DFT results

Ag5 Bi2 F12 (C2/m) was studied in r2SCAN shifted to the HSE06 gap, where its static index of refraction (electronic only) equals 2.27, its ε_∞ equals 5.15, its Δn(λ → ∞) equals 0.666, its Δn(589 nm) equals 1.269 and its E_onset (direct absorption, α = 1/μm) equals 1.42 eV.
Mn2Al4Si5O18 (Cccm) was studied in r2SCAN+U shifted to the HSE06 gap, where its static index of refraction (electronic only) equals 1.53, its ε_∞ equals 2.34, its 589 nm refractive index equals 1.54, its Δn(λ → ∞) equals 0.026, its Δn(589 nm) equals 0.027 and its V-number equals 71. In the lab, it shows a refractive index of 1.537 (cordierite, single crystal, at 589 nm, least principal value).
F1 Ga1 O1 (P41212) was studied in r2SCAN shifted to the HSE06 gap, where its static index of refraction (electronic only) equals 1.66, its ε_∞ equals 2.75, its 589 nm refractive index equals 1.67, its Δn(λ → ∞) equals 0.048, its Δn(589 nm) equals 0.049 and its V-number equals 60.
TeSe5 (C2) was studied in r2SCAN+rVV10 shifted to the HSE06 gap, where its static index of refraction (electronic only) equals 3.50, its ε_∞ equals 12.2, its 589 nm refractive index equals 4.46, its Δn(λ → ∞) equals 0.674, its Δn(589 nm) equals 1.349 and its E_onset (direct absorption, α = 1/μm) equals 1.50 eV.
Ag2 Bi3 Li1 S6 (C2/m) was studied in r2SCAN shifted to the HSE06 gap + SOC, where its static index of refraction (electronic only) equals 3.81, its ε_∞ equals 14.5, its 589 nm refractive index equals 4.61, its Δn(λ → ∞) equals 0.267, its Δn(589 nm) equals 0.187 and its E_onset (direct absorption, α = 1/μm) equals 1.39 eV.
Cl12 Mn5 Sn1 (C2/m) was studied in r2SCAN+U+rVV10 shifted to the HSE06 gap, where its static index of refraction (electronic only) equals 1.90, its ε_∞ equals 3.59, its 589 nm refractive index equals 1.94, its Δn(λ → ∞) equals 0.066, its Δn(589 nm) equals 0.072 and its V-number equals 28.
C13H16O4S (P21) was studied in r2SCAN+rVV10 shifted to the HSE06 gap, where its static index of refraction (electronic only) equals 1.71, its ε_∞ equals 2.92, its 589 nm refractive index equals 1.75, its Δn(λ → ∞) equals 0.154, its Δn(589 nm) equals 0.176 and its V-number equals 27.
Within r2SCAN+U shifted to the HSE06 gap, Fe1 O1 (C2/c) is found to have a static index of refraction (electronic only) of 2.18, an ε_∞ of 4.75, a 589 nm refractive index of 2.26, a Δn(λ → ∞) of 0.050, a Δn(589 nm) of 0.071 and an E_onset (direct absorption, α = 1/μm) of 3.41 eV. When Fe1 O1 (Fm-3m) is measured, the electronic permittivity is 11.13 (298 K, IR reflectivity). When Fe1 O1 (wüstite, Fm-3m) is measured, the refractive index is 2.32 (at 589 nm).
Al1 Fe1 Nb1 Ru1 (F-43m) was studied in r2SCAN shifted to the HSE06 gap, where its static index of refraction (electronic only) equals 5.17, its ε_∞ equals 26.7, its 589 nm refractive index equals 5.69, its E_onset (direct absorption, α = 1/μm) equals 0.79 eV, its calculated offset of the absorption onset above the band gap equals 0.02 eV and its E_onset (direct absorption, α = 10/μm) equals 1.34 eV.
Cl1 La1 Mo1 O4 (P21/c) was studied in r2SCAN shifted to the HSE06 gap, where its static index of refraction (electronic only) equals 2.09, its ε_∞ equals 4.35, its 589 nm refractive index equals 2.14, its Δn(λ → ∞) equals 0.036, its Δn(589 nm) equals 0.039 and its V-number equals 27.
Within r2SCAN shifted to the HSE06 gap, O4 Pd1 Zn2 (Imma) is found to have a static index of refraction (electronic only) of 2.42, an ε_∞ of 5.85, a 589 nm refractive index of 2.61, a Δn(λ → ∞) of 0.119, a Δn(589 nm) of 0.126 and an E_onset (direct absorption, α = 1/μm) of 2.50 eV.
Within r2SCAN shifted to the HSE06 gap, Al6 O12 Po1 Sr4 (I-43m) is found to have a static index of refraction (electronic only) of 1.77, an ε_∞ of 3.14, a 589 nm refractive index of 1.83, a V-number of 15, an E_onset (direct absorption, α = 1/μm) of 3.27 eV and a calculated offset of the absorption onset above the band gap of 0.03 eV.
C4H9N9O5 (P-1) was studied in r2SCAN+rVV10 shifted to the HSE06 gap, where its static index of refraction (electronic only) equals 1.81, its ε_∞ equals 3.28, its 589 nm refractive index equals 1.91, its Δn(λ → ∞) equals 0.407, its Δn(589 nm) equals 0.556 and its E_onset (direct absorption, α = 1/μm) equals 2.67 eV.
F8 Mn3 Tl2 (C2/m) was studied in r2SCAN+U shifted to the HSE06 gap, where its static index of refraction (electronic only) equals 1.62, its ε_∞ equals 2.62, its 589 nm refractive index equals 1.64, its Δn(λ → ∞) equals 0.013, its Δn(589 nm) equals 0.016 and its V-number equals 35.
Hg3O2Cl2 (P21/c) was studied in r2SCAN shifted to the HSE06 gap, where its static index of refraction (electronic only) equals 2.28, its ε_∞ equals 5.21, its 589 nm refractive index equals 2.48, its Δn(λ → ∞) equals 0.080, its Δn(589 nm) equals 0.048 and its E_onset (direct absorption, α = 1/μm) equals 1.84 eV.
K3 Mo1 O6 Sr2 (C2/m) was studied in r2SCAN+U shifted to the HSE06 gap, where its static index of refraction (electronic only) equals 1.94, its ε_∞ equals 3.76, its 589 nm refractive index equals 2.07, its Δn(λ → ∞) equals 0.088, its Δn(589 nm) equals 0.214 and its E_onset (direct absorption, α = 1/μm) equals 2.02 eV.
C5H7N3O4 (P-1) was studied in r2SCAN+rVV10 shifted to the HSE06 gap, where its static index of refraction (electronic only) equals 1.69, its ε_∞ equals 2.84, its 589 nm refractive index equals 1.72, its Δn(λ → ∞) equals 0.374, its Δn(589 nm) equals 0.409 and its V-number equals 27.
Cl4 F2 In2 Nb1 (C2/m) was studied in r2SCAN+rVV10 shifted to the HSE06 gap, where its static index of refraction (electronic only) equals 2.06, its ε_∞ equals 4.23, its 589 nm refractive index equals 2.15, its Δn(λ → ∞) equals 0.175, its Δn(589 nm) equals 0.231 and its E_onset (direct absorption, α = 1/μm) equals 2.34 eV.
Within r2SCAN shifted to the HSE06 gap, La2CdGeO6 (R-3) is found to have a static index of refraction (electronic only) of 2.06, an ε_∞ of 4.26, a 589 nm refractive index of 2.11, a Δn(λ → ∞) of 0.070, a Δn(589 nm) of 0.074 and a V-number of 37.
Within r2SCAN shifted to the HSE06 gap, Li2Ag4P6O18·2H2O (P-1) is found to have a static index of refraction (electronic only) of 1.63, an ε_∞ of 2.67, a 589 nm refractive index of 1.65, a Δn(λ → ∞) of 0.036, a Δn(589 nm) of 0.037 and a V-number of 63.
Ag2 F6 Zr1 (P21/c) was studied in r2SCAN shifted to the HSE06 gap, where its static index of refraction (electronic only) equals 1.54, its ε_∞ equals 2.37, its 589 nm refractive index equals 1.55, its Δn(λ → ∞) equals 0.015, its Δn(589 nm) equals 0.015 and its V-number equals 59.
Within r2SCAN+rVV10 shifted to the HSE06 gap, In1 Rb1 S2 (C2/c) is found to have a static index of refraction (electronic only) of 2.06, an ε_∞ of 4.24, a 589 nm refractive index of 2.15, a Δn(λ → ∞) of 0.003, a Δn(589 nm) of 0.012 and a V-number of 16.
Within r2SCAN+U shifted to the HSE06 gap, O9 P3 W1 (Cc) is found to have a static index of refraction (electronic only) of 1.67, an ε_∞ of 2.79, a 589 nm refractive index of 1.69, a Δn(λ → ∞) of 0.023, a Δn(589 nm) of 0.024 and a V-number of 53.
La3Ti3O8Se2 (P21/m) was studied in r2SCAN+U shifted to the HSE06 gap, where its static index of refraction (electronic only) equals 2.34, its ε_∞ equals 5.46, its 589 nm refractive index equals 2.63, its Δn(λ → ∞) equals 0.201, its Δn(589 nm) equals 0.625 and its E_onset (direct absorption, α = 1/μm) equals 1.86 eV.
Cu6 Nb1 Se8 V1 (P-42m) was studied in r2SCAN shifted to the HSE06 gap, where its static index of refraction (electronic only) equals 2.76, its ε_∞ equals 7.62, its 589 nm refractive index equals 3.23, its Δn(λ → ∞) equals 0.003, its Δn(589 nm) equals 0.017 and its E_onset (direct absorption, α = 1/μm) equals 2.29 eV.
O12 S3 V2 (C2/c) was studied in r2SCAN+U shifted to the HSE06 gap, where its static index of refraction (electronic only) equals 1.78, its ε_∞ equals 3.17, its 589 nm refractive index equals 1.82, its Δn(λ → ∞) equals 0.071, its Δn(589 nm) equals 0.086 and its V-number equals 21.
Al2 Cl8 Na1 Rb1 (R-3) was studied in r2SCAN+rVV10 shifted to the HSE06 gap, where its static index of refraction (electronic only) equals 1.63, its ε_∞ equals 2.66, its 589 nm refractive index equals 1.65, its Δn(λ → ∞) equals 0.005, its Δn(589 nm) equals 0.005 and its V-number equals 52.
Sr2Pb2Cu3CmO8 (P2/m) was studied in r2SCAN shifted to the HSE06 gap, where its static index of refraction (electronic only) equals 2.44, its ε_∞ equals 5.95, its 589 nm refractive index equals 2.73, its Δn(λ → ∞) equals 0.151, its Δn(589 nm) equals 0.194 and its E_onset (direct absorption, α = 1/μm) equals 2.19 eV.
Within r2SCAN shifted to the HSE06 gap, ZrAl2B28 (P1) is found to have a static index of refraction (electronic only) of 3.74, an ε_∞ of 14.0, a 589 nm refractive index of 3.35, a Δn(λ → ∞) of 0.185, a Δn(589 nm) of 0.262 and an E_onset (direct absorption, α = 1/μm) of 0.68 eV.
Ba1 O4 (P21/c) was studied in r2SCAN shifted to the HSE06 gap, where its static index of refraction (electronic only) equals 1.73, its ε_∞ equals 2.99, its 589 nm refractive index equals 1.92, its Δn(λ → ∞) equals 0.255, its Δn(589 nm) equals 0.329 and its E_onset (direct absorption, α = 1/μm) equals 2.35 eV.
Within r2SCAN+U shifted to the HSE06 gap, Ba1 Mo1 O3 (C2221) is found to have a static index of refraction (electronic only) of 2.52, an ε_∞ of 6.35, a 589 nm refractive index of 2.35, a Δn(λ → ∞) of 0.295, a Δn(589 nm) of 0.509 and an E_onset (direct absorption, α = 1/μm) of 1.43 eV.
Li4P2O7 (P-1) was studied in r2SCAN shifted to the HSE06 gap, where its static index of refraction (electronic only) equals 1.53, its ε_∞ equals 2.34, its 589 nm refractive index equals 1.54, its Δn(λ → ∞) equals 0.016, its Δn(589 nm) equals 0.016 and its V-number equals 85.